- orthorhombic SrMg4Ag (#51): r²SCAN plasma frequency 4.59 eV, rms band velocity at the Fermi level 6.65 ×10⁵ m/s, interconnect figure of merit ρλ 16.8 ×10⁻¹⁶ Ω m², ωp,min 3.24 eV, maximum plasma frequency 5.36 eV, ρ × λ (best axis) 12.7 ×10⁻¹⁶ Ω m²
- trigonal CdZnS2 (#156): r²SCAN (remark: without LO-TO splitting) highest Γ-point phonon frequency 326 cm-1
- TaW7 (Im-3m), at 300 K: r²SCAN median mean free path of heat-carrying phonons 150 nm, median heat-carrier speed 2.4 km s⁻¹, median lifetime of heat-carrying phonons 61 ps
- tetragonal Ra2SrHf2O7 (#139): HISS+SOC average volume per atom 15.9 A^3/atom